Calculated properties

Task: estimate the HSE06 hybrid DFT result for the hafnium–yttrium complex (HfGe–YGe) in alpha-quartz germania (remark: Hf_Ge–Y_Ge(0) is lower with its parts further apart; the host may rearrange around Hf_Ge–Y_Ge(+1); a lower state of Hf_Ge–Y_Ge(+1) may be missing).
Answer: (0/+) donor level above the valence band 1.30 eV and (0/+) donor level below the conduction band 4.17 eV

Q: What does r2SCAN+rVV10 give for Cmcm HfSi2(010) on I-42d AgGaS2(103)?
A: The shortest distance across the interface is 2.42 Å and the interfacial dipole energy is -0.706 eV.